BEEF-vdW gives a neutral P antisite on the Se site (PSe) (site 1 of 2) in Y8PSe4S3 [R-3m] (cell size N_atoms = 32) an average DOS within approximately ±0.4 eV of the Fermi level of 0.400 states/eV per atom. HSE06 + spin-orbit coupling predicts that CdIn4P4S [R3m] has an intrinsic charge-carrier density (ni, 900 K) of 6e+15 cm⁻³. r2SCAN gives YRu2BC [Cmcm] a nearest-neighbour Ru–C distance of 1.88 Å, a nearest-neighbour Ru–B distance of 2.27 Å and a nearest-neighbour Y–C distance of 2.55 Å. r2SCAN + spin-orbit coupling predicts that Ni4CuAl [P-1] has a spin contribution to the magnetization of 0.20 T.